Formula; Symmetry; Method; Peak p-type ZT at 600 K with the lattice thermal conductivity scaled from 300 K
Si2BP; I-42d, No. 122; derived from AMSET without the carriers' screening of phonons (r²SCAN's bands fitted to HSE06's, with spin-orbit coupling), and from the phonons' Boltzmann equation (r²SCAN); 0.045